Simulation summary

TiGeO4 in I-4m2, tetragonal by GGA-PBEsol => unit cell volume 132.1 Å³, number of atoms in the cell 12
cubic Laves phase SrPd2 by GGA-PBE => unit cell volume 499.6 Å³, number of formula units Z 8
MgPdTe in F-43m, cubic by r2SCAN-L => unit cell volume (Z = 4) 259.6 Å³
Cs2Dy2HfS6 in C2/m by r2SCAN+rVV10 => unit cell volume 644.6 Å³, number of atoms in the cell 22, volume per atom 29.30 Å³